Simulation summary

* AgMgInSe3 (Cm): GGA-PBEsol formation energy from the elements -0.63 eV atom⁻¹
* La2SiO5 (P21/c), (10-1) surface: r²SCAN surface energy 0.77 J m-2
* AsTe (Fm-3m): r2SCAN+rVV10 elastic shear modulus 23 GPa, modulus of elasticity 62 GPa
* MgLa2Zn (P4/mmm): GGA-PBEsol elastic Debye temperature θD 217.2 K
* TaNi2(110)/Ta(110): r2SCAN+rVV10 work of separation W_sep 4.89 J m-2, shortest nearest-neighbour distance across the interface 2.58 Å, work function of TaNi2 minus that of Ta -0.11 eV
* MgNiCo3O8 (R-3m): r2SCAN+U effective density of states in the valence band at 300 K 1.6e+20 cm⁻³, separation of the two highest valence bands in the VBM spin channel 0.49 eV, depth of the opposite-spin valence-band top below the VBM 0.48 eV
* Ti4CrAl15 (I4/m): GGA-PBEsol elastic shear modulus 94 GPa, modulus of elasticity 223 GPa
* K2UMoO6 (I4/mmm): r2SCAN+U separation of the two highest valence bands in the VBM spin channel 0.00 eV
* K5NaO2Se (P4/mmm): r2SCAN+rVV10 distance to the convex hull 50 meV per atom, atomisation energy per atom 2.79 eV atom⁻¹, crystal density 2.10 g cm⁻³
* AlGaN2 (P3m1), uniaxial [11-20] strain of +2.4%: HSE electron band mass 0.25 m0
* chondrodite (Mg5Si2O8F2): r²SCAN electron Fröhlich coupling constant 2.10, polaron binding energy for electrons 175 meV, electron polaron effective mass 0.67 m0, Fröhlich polaron coupling constant for holes 7.05, mean LO phonon frequency ωLO 81 meV
* C19H14NP (P-1): r2SCAN+rVV10 single-crystal elastic constant C45 0.6 GPa, single-crystal elastic constant C46 0.4 GPa, single-crystal elastic constant C56 2.5 GPa
* MnRh (Pm-3m), biaxial ε∥ = +1.6%, (110) plane: r²SCAN (remark: without LO-TO splitting) highest Γ-point phonon frequency 234 cm-1
* HfTi2VN4 (P4mm), Sn substituting for Ti (site 1 of 2), 1 in 8: HSE (remark: doubtful: the cells may be in different spin or electronic states, so their differences needn't come from the stated change) density of electronic states g(E) within roughly 0.4 eV on either side of the Fermi level 0.254 states/eV per atom
* Fd-3m Si(110) on Pnma MoO3(100): r2SCAN+rVV10 work of separation W_sep 1.68 J m-2, shortest nearest-neighbour distance across the interface 1.63 Å, interface dipole barrier -1.61 eV
* HfTe3(001)/monoclinic Ga2O3(100): r2SCAN+rVV10 (remark: this method failed a lab check: work of separation) work of separation W_sep 0.372 J m-2
* Ni2HfTe3 (P2_1/m): r2SCAN+rVV10 resistivity–mean free path product along the worst axis 72.4 ×10⁻¹⁶ Ω m², current spin polarisation P 13 %
* Hf2MnCu (P4/mmm): r²SCAN ħω_p 4.37 eV, r.m.s. Fermi speed 4.23 ×10⁵ m/s, bulk resistivity × electron mean free path 11.8 ×10⁻¹⁶ Ω m², minimum plasma frequency 3.13 eV, largest principal value of ωp 4.87 eV, electrical resistivity times electron mean free path (ρ·λ) for transport along the best axis 9.55 ×10⁻¹⁶ Ω m²
* FeRhPt2 (P4/mmm): r²SCAN atomic volume 14.3 Å^3/atom
* Ti4Co7Ni (P2/m): GGA-PBEsol density of electronic states g(E) within roughly 0.4 eV on either side of the Fermi level 1.382 states/eV per atom
* Tb7Se8 (Fm-3m): r²SCAN (remark: 4f moments left out) net magnetic moment μ 0.00 μ_B/atom
* AmB2O4Cl (P-1): r²SCAN O 2p PDOS per atom integrated over occupied states 4.8, normalized first moment of the occupied O 2p projected density of states about the VBM -4.81 eV, Cl 3p PDOS per atom integrated over occupied states 5.4, normalized first moment of the occupied Cl 3p projected density of states about the VBM -2.23 eV
* Sc2VPt9 (P4/mmm): r²SCAN volume magnetization μ0M 0.060 T, spin polarization of the density of states at the Fermi level 18 %
* Rb3(CO3)F (R-3c): r²SCAN elastic shear modulus 11.9 GPa, modulus of elasticity 31.4 GPa, Poisson ratio 0.32, crystal density 3.72 g cm⁻³, bulk modulus B 29.1 GPa, universal anisotropy 0.11